First-principles data

crystal  space group  method  cell volume V [Å³]  number of atoms in the cell  volume per atom [Å³]
lanthanum nickel aluminum germanide La2NiAl4Ge2  I4/mmm, tetragonal  r2SCAN meta-GGA  363.0  18  20.16